Computed values

Calculations on electrons in the conduction band of orthorhombic Al$_4$BaO$_7$ [Pnma, No. 62] with r2SCAN + SOC yield a (PF/τ)_max (300 K) of 2.7 ×10¹⁰ W/(m K² s) and a (PF/τ)_max (900 K) of 14 ×10¹⁰ W/(m K² s).

With r2SCAN + SOC, we obtain for hole carriers in β-MoSi$_2$ [P6$_2$22, No. 180] (remark: The undoped crystal's own electrons and holes change the coefficient by 10 μV/K or more up to 10¹⁹ per cm³ at 300 K, up to 10²⁰ at 600 K and up to 10²⁰ at 900 K, and the second set's often at heavier doping and lower temperature too. Those values hang on the gap, and on giving electrons and holes the same relaxation time. HSE06 gives these bands a gap of 0.54 eV) a maximum PF/τ at 600 K with a Seebeck coefficient of at least 100 μV/K in magnitude of 25 ×10¹⁰ W/(m K² s).

With HSE06 + SOC, we obtain for electrons in the conduction band of monoclinic BaMg$_3$N$_4$Ti [Cm, No. 8] a (PF/τ)_max (300 K) of 17 ×10¹⁰ W/(m K² s), a (PF/τ)_max (600 K) of 42 ×10¹⁰ W/(m K² s) and a (PF/τ)_max (900 K) of 60 ×10¹⁰ W/(m K² s).

Calculations on electrons in MgMoTeO6 [P21212] with r2SCAN + SOC yield a (PF/τ)_max (300 K) of 14 ×10¹⁰ W/(m K² s), a (PF/τ)_max (600 K) of 34 ×10¹⁰ W/(m K² s) and a (PF/τ)_max (900 K) of 44 ×10¹⁰ W/(m K² s).